Calculated properties

We ran strained cells' stresses (r²SCAN+rVV10) on CdZnSeS (space group R3m) and found that its P-wave modulus M as provided to AMSET is 93 GPa. When Ag2MgSiSe4 (space group Pc) (temperature: 600, bands: hse06, carriers: electrons, doping: 19) is calculated with strained cells' stresses (r²SCAN), the P-wave modulus M as provided to AMSET is 71 GPa. We ran strained cells' stresses (r²SCAN+rVV10) on ZnCd2Se3 (space group Cc) and found that its P-wave modulus M as provided to AMSET is 83 GPa. When PtS2 (space group P-3m1) (temperature: 600, bands: hse06, carriers: holes, doping: 19) is calculated with strained cells' stresses (r²SCAN+rVV10), the P-wave modulus M as provided to AMSET is 97 GPa. When AlTe (space group P6_3/mmc) (temperature: 600, bands: hse06, carriers: holes, doping: 19) is calculated with strained cells' stresses (r²SCAN+rVV10), the P-wave modulus M as provided to AMSET is 46 GPa. We ran strained cells' stresses (r²SCAN+rVV10) on BaLi4Se3 (space group R-3m) (temperature: 300, bands: hse06, carriers: holes, doping: 19) and found that its P-wave modulus M as provided to AMSET is 70 GPa. We ran strained cells' stresses (r²SCAN+rVV10) on ZnK2Se2 (space group Ibam) and found that its P-wave modulus M as provided to AMSET is 42 GPa. We ran strained cells' stresses (r²SCAN+rVV10) on chalcopyrite GaAgTe2 (temperature: 300, bands: hse06, carriers: electrons, doping: 19) and found that its P-wave modulus M as provided to AMSET is 73 GPa.